First-principles data

| formula | space group | theory | result |
|---|---|---|---|
| NbSi | Cmcm | DFT-LDA | volume 14.8 Å³ per atom |
| CaHg3F8 | Pm-3m | HSE06+BSE | binding energy of the lowest direct exciton 0.793 eV; refractive index at 589 nm with excitons 1.787 |